Au2Cd (Cmcm) by r2SCAN => M_tot 0.00 μB per formula unit
Rb7V2F11 (I4/mmm) by r2SCAN+U => M_tot 0.00 μB per formula unit
Ca2FeNbO6 (#123) by PBE (remark: another spin order may be lower) => M_tot 3.73 μB per formula unit
Sr10Ce2Cu3O6N6 (#71) by r2SCAN (remark: the magnetic order is undecided) => M_tot 0.99 μB per formula unit
CsIO2 (Amm2) by r2SCAN+rVV10 => M_tot 0.00 μB per formula unit
CsHf12B27 (#191) by r2SCAN => M_tot 0.00 μB per formula unit
Fe3Ni (Fm-3m) by r2SCAN => M_tot 9.40 μB per formula unit
Cu2BeGeTe4 (#82) by r2SCAN+rVV10 => M_tot 0.00 μB per formula unit
AgBSe2 (#122) by PBE => M_tot 0.00 μB per formula unit
Eu2AuGe (#225) by LDA (VWN) (remark: another spin order may be lower) => M_tot 13.48 μB per formula unit
NaDySe2 (#166) by r2SCAN+rVV10 (remark: 4f moments left out) => M_tot 0.00 μB per formula unit
Sc3Si5 (#189) by r2SCAN => M_tot 0.00 μB per formula unit
MgZn2P2 (#122) by r2SCAN+rVV10 => M_tot 0.00 μB per formula unit
ScO2 (#12) by r2SCAN => M_tot 0.00 μB per formula unit
Mn3Fe4Co2Ni (#47) by r2SCAN (remark: another spin order may be lower) => M_tot 24.29 μB per formula unit
ErCCl (#12) by r2SCAN (remark: 4f moments left out) => M_tot 0.00 μB per formula unit
YMn2Zn (R3m) by AM05 => M_tot 0.00 μB per formula unit
PuCoC2 (#38) by PBEsol+SOC (remark: other calculations of this phase find no net moment) => M_tot 4.29 μB per formula unit
Ag5AlO2 (#164) by r2SCAN => M_tot 0.00 μB per formula unit
CoRuAl (#156) by PBEsol+SOC (remark: another spin order may be lower) => M_tot 1.42 μB per formula unit
Cr5F13 (C2/m) by HSE06 => M_tot 0.00 μB per formula unit
RePd (#187) by r2SCAN+rVV10 => M_tot 0.00 μB per formula unit
GaSbO4 (#65) by r2SCAN+U => M_tot 0.00 μB per formula unit
CdCo2O3 (#156) by r2SCAN+rVV10 (remark: not the ground state) => M_tot 6.01 μB per formula unit
V5SiC2 (#140) by PBEsol => M_tot 0.00 μB per formula unit
Fe2CoNi (#139) by PBE => M_tot 7.48 μB per formula unit
RbCuMnTe2 (#119) by TPSS (remark: other calculations of this phase find no net moment) => M_tot 5.00 μB per formula unit
TiAgSn (#194) by r2SCAN => M_tot 0.00 μB per formula unit
BaGa(BO3)F2 (P63/m) by r2SCAN => M_tot 0.00 μB per formula unit
FeNi (#166) by BLYP => M_tot 3.13 μB per formula unit
Ni3Cu (Pmmn) by LDA => M_tot 1.35 μB per formula unit
CaSb2Te4 (#166) by rev-vdW-DF2 => M_tot 0.00 μB per formula unit